Calculated properties

orthorhombic As2IrMg2Ni in #72 by r²SCAN -> main component V_zz of the EFG tensor at Mg -1.46 ×10²¹ V/m², electric field gradient asymmetry η at the magnesium nucleus 0.01, size of the Mg NMR quadrupolar coupling C_Q 7.04 MHz, highest-frequency Mg NQR line 2.11 MHz, main component V_zz of the EFG tensor at Ni -2.27 ×10²¹ V/m², electric field gradient asymmetry η at the nickel nucleus 0.49
tetragonal Cu2MnSnTe4 in #121 by r²SCAN+rVV10 -> E_f -0.24 eV/atom
orthorhombic As2B3N in #36 by GFN1-xTB (tight binding) -> orientationally averaged effective hole mass (harmonic average) 0.550 m_0, G_VRH 175.7 GPa, Young's modulus (Voigt–Reuss–Hill average) 410.3 GPa, highest Gamma-point phonon wavenumber of the calculated cell 872.2 1/cm, ΔH_mix relative to BN (P63mc) and BAs (P63mc) 276.8 meV/atom, isotropic Poisson ratio (VRH) 0.167
trigonal InNi2PdSb in #156 by MACE-MPA-0 (machine-learned potential) -> G_VRH 40.97 GPa, Young's modulus (Voigt–Reuss–Hill average) 109.4 GPa, C11 173.1 GPa, C12 114.2 GPa, C13 61.54 GPa, C33 180.9 GPa
orthorhombic F7MnTlZr in #63 by r²SCAN+U -> hydrostatic pressure coefficient of the energy gap -47.7 meV/GPa, computed ∂E_g/∂(ln V) 3.26 eV, computed hydrostatic deformation potential of the lowest direct gap (dE/d ln V) 3.35 eV, d ln M/d ln V 0.01, bulk modulus under hydrostatic loading 68.3 GPa
tetragonal BaO2 in I4/mmm, C on O's site by r²SCAN with HSE06 band edges -> (+/0) level relative to the valence band maximum 1.13 eV, (+/0) level's depth below the conduction band minimum 2.69 eV, (0/−) level relative to the valence band maximum 3.69 eV
nickel on an amorphous silica substrate by r²SCAN (remark: a learned potential made the glass) -> eWF 4.53 eV, workfunction of the detached gate metal 4.51 eV, unrelaxed W_sep 0.875 J/m2
tetragonal F4MnSr in #88, (1 1 2) surface, top layer F, then 2 F by r²SCAN+U -> sphere-integrated magnetic moment of the topmost manganese atoms 4.14 μB